DFT results

## Cu3TaTe4(110) with a PrH2(111) overlayer
r2SCAN+rVV10 results
shortest distance across: 1.58 Å
interface dipole: -0.835 eV

## cubic C(100) with a KNbO3(100) overlayer
r2SCAN+rVV10 results
shortest distance across: 1.23 Å

## monoclinic ZrO2(110) with a NiB(010) overlayer
r2SCAN+rVV10 results
shortest distance across: 1.98 Å
interface dipole: 1.36 eV

## BaSi2O5(100) with a MgAg(100) overlayer, coincidence cell 2
r2SCAN+rVV10 results
shortest distance across: 2.23 Å
interface dipole: 2.03 eV